CdBrCl (R3m) was studied in r²SCAN+rVV10, where its unit-cell volume (hexagonal axes) equals 240.4 Å³ and its number of atoms in the cell equals 9.

Within SevenNet-l3i5 (machine-learned potential), ZnO$_{2}$ (Pa$\bar{3}$) is found to have a unit cell volume of 121.7 Å³, a number of atoms in the cell of 12 and a volume per atom of 10.14 Å³.

Within r²SCAN+rVV10, LaIn14As (P4/mmm) is found to have a conventional cell volume of 1258 Å³ and a number of formula units Z of 3.

Within HSE06+D3, SiAsTe (Pnna) is found to have a unit cell volume (Z = 8) of 621.4 Å³.